Computed values

| Compound | Symmetry | Functional | Figure of merit zT at 900 K and optimal electron doping, with κl scaled from its 300 K value |
|---|---|---|---|
| TlCuHfS3 | Pnma | derived from AMSET without the carriers' screening of phonons (r2SCAN's bands fitted to HSE06's, with spin-orbit coupling), and from the phonons' Boltzmann equation (r2SCAN) | 1.02 |